DFT results

r2SCAN+rVV10 predicts that EuI2 (Pbca) has an isochoric specific heat at 298 K of 0.182 J/(g K).
MACE-MPA-0 (machine-learned potential) gives Sc6C3N2 (R-3m) (remark: without LO-TO splitting) a highest zone-center phonon frequency of 566 cm⁻¹.
r2SCAN+rVV10 predicts that Cs3Pr2SmSe6 (C2/m) has a distance to the next valence band of 0.00 eV.
PBEsol gives Ru2NiAl3 (Cmmm) (on the lattice of Ru2PtAl3) a density of states within about 0.2 eV of the Fermi level of 0.292 states/eV per atom, a Drude plasma energy (mean over directions) of 4.665 eV and a resistivity times mean free path, ρλ (mean over directions) of 15.65 10⁻¹⁶ Ω m².
r²SCAN gives LaRuIrP2 (P4/nmm) an electrons per atom (filled shells, Ir 5d) of 7.9, a band centre from the Fermi level (filled shells, Ir 5d) of -3.59 eV, an electrons per atom (filled shells, P 3p) of 3.4 and a band centre from the Fermi level (filled shells, P 3p) of -4.82 eV.
r2SCAN+U shifted to the HSE06 gap predicts that Ca2Fe2Si5O14(OH) (P-1) has a refractive index at long wavelengths of 1.73, an electronic permittivity of 3.01, a refractive index at 589 nm of 1.76, a birefringence at long wavelengths of 0.028, a birefringence at 589 nm of 0.047 and an onset of direct absorption at 1 per μm of 1.57 eV. In the lab, it shows a refractive index of 1.731 (babingtonite, at 589 nm, middle principal value).
HSE06 predicts that a substitutional Zr impurity at the Er site in xenotime ErPO4 (remark: 4f levels left out) has a transition level above valence band (+1/0) of 5.16 eV, a transition level below conduction band (+1/0) of 2.92 eV and a transition level above valence band (0/-1) of 7.86 eV.
r²SCAN predicts that GaTiSbO6 (P42nm) (remark: signs depend on the cell's orientation) has a piezoelectric strain coefficient (d15) of -1.9 pC/N, a piezoelectric strain coefficient (d31) of -1.0 pC/N and a piezoelectric strain coefficient (d33) of 0.8 pC/N.
r²SCAN predicts that Ba3OsN3 (P63/m) has a calculated band gap of 0.39 eV.
r²SCAN gives Cr2Ni3Pt3 (Pmmm) a magnetisation of 0.50 T and a spin polarisation at Fermi level of 90 %.
r2SCAN, against HSE06's band edges gives the H interstitial in Li2Al2SiAs4 (Pnma) a defect's donor level, below the conduction-band bottom of 0.57 eV, a defect's acceptor level, above the valence-band top of 1.09 eV, a defect's deepest level, from the nearer band edge of 0.57 eV and a formation energy of interstitial H⁺ at the valence-band top of 0.47 eV.
r²SCAN gives Cu0.58Mo0.42 amorphous alloy (remark: a learned potential made the glass; the alloy has partly unmixed; some cells are partly ordered; this method failed its lab check) a total thermal conductivity (600 K) of 12.8 W/(m K).
HSE06 gives Mg on Al's site next to Sc on Al's site in wurtzite AlN (P63mc) a binding energy (positive if they attract) (Mg_Al(0) + Sc_Al(0) → Mg_Al–Sc_Al(0)) of 0.03 eV and a binding energy (positive if they attract) (Mg_Al(-1) + Sc_Al(0) → Mg_Al–Sc_Al(-1)) of 0.01 eV.
MS1 predicts that HfZr3C2N2 (Pmmm) (remark: doubtful: it includes the strain energy of another functional's geometry) has a formation energy of -1.41 eV per atom.
r2SCAN + spin-orbit coupling predicts that n-type carriers in PrCoAl4 (Pmma) (remark: The undoped crystal's own electrons and holes change the coefficient by 10 μV/K or more up to 10²¹ per cm³ at 300 K, up to 10²¹ at 600 K and up to 10²¹ at 900 K, and the second set's often at heavier doping and lower temperature too. Those values hang on the overlap, and on giving electrons and holes the same relaxation time. In the DFT code and without spin-orbit coupling, HSE06 gives these bands no gap) has a Seebeck coefficient at 600 K (doping 1e+18 per cm³) of -10 μV/K, a Seebeck coefficient at 600 K (doping 1e+19 per cm³) of -10 μV/K, a Seebeck coefficient at 600 K (doping 1e+20 per cm³) of -12 μV/K and a Seebeck coefficient at 600 K (doping 1e+21 per cm³) of -25 μV/K.
r²SCAN predicts that Hf3SnO8 (P2) (T = 300 K) has a lattice thermal conductivity of 11 W/(m K), an isotopically pure lattice thermal conductivity of 11 W/(m K), a lattice thermal conductivity in 100 nm grains of 6.8 W/(m K), a lattice thermal diffusivity of 4.4 mm²/s, an isochoric heat capacity of 2.60 MJ/(m³ K) and a heat capacity weighted anharmonic linewidth percent of frequency of 1.3.
r²SCAN gives VCr2C2 (Cmcm) a density of 6.18 g/cm³, an energy above competing phases of 79 meV/atom and a states at Fermi level of 0.60 per eV per atom.
r²SCAN predicts that Cu2CdSnSeS3 (Cm) has a density of 5.04 g/cm³, an energy above competing phases of 17 meV/atom and a cohesive energy of 3.44 eV/atom.
r2SCAN+rVV10 gives KLiCa2Cl6 (R3) a formation energy of -2.54 eV per atom.
r²SCAN predicts that LaAgZn2Al (Imm2) has a nearest neighbours (Zn–Al) of 2.48 Å, a nearest neighbours (Ag–Al) of 2.59 Å, a nearest neighbours (Zn–Zn) of 2.60 Å and a nearest neighbours (La–Ag) of 3.38 Å.
r2SCAN+rVV10 predicts that a (001)-oriented PdS2O7 surface (P-4n2) (remark: may be polar) has a surface energy of 0.28 J/m².
PET-MAD-S 1.6 (machine-learned potential) predicts that Sc2AsSe (Pmmn) has a formation energy of -1.75 eV per atom.
r2SCAN + spin-orbit coupling predicts that electrons in Ba2Zn7F18 (P-1) has a Seebeck coefficient at 300 K (doping 1e+18 per cm³) of -404 μV/K, a Seebeck coefficient at 300 K (doping 1e+19 per cm³) of -213 μV/K and a Seebeck coefficient at 300 K (doping 1e+20 per cm³) of -68 μV/K.
r²SCAN predicts that ScNiCu2 (I4/mmm) has a mean interband ε2 from 800 to 2500 nm of 12.
r²SCAN gives Sr5Al9 (R-3m) a superconducting temperature at other mu star (0.10) of 0.28 K and a superconducting temperature at other mu star (0.16) of 0.00 K.
HSE06 predicts that a (112)-oriented NiSO4 surface (Cmcm) (top layer O, then O and O, from the bulk band edges) has a surface ionization energy of 9.12 eV.
r²SCAN predicts that Lu2WO6 (P2/c) has an elastic constant (C46) of -6.1 GPa.
r²SCAN predicts that a neutral vacancy on the Si sublattice in TiGeSi (C2/c) (under silicon-rich conditions) (remark: ends as Ge on Si's site beside a vacancy of Ge) has a unrelaxed formation energy of 2.26 eV and a change of net moment of 0.0 μB.
r²SCAN predicts that ZrSi deposited on InAlAs2 (001) has an interface energy of 0.56 J/m².
r²SCAN gives TaNb14In (P4/mmm) a states at Fermi level with spin-orbit coupling of 1.12 per eV per atom.
EAM (force field) gives Pt3Au7 (Amm2) (remark: without LO-TO splitting) a highest zone-center phonon frequency of 135 cm⁻¹.
r²SCAN gives Y2Zn2Sn (Cmmm) a field gradient Vzz (Sn) of -14.2 ×10²¹ V/m² and a field gradient's asymmetry (Sn) of 0.69.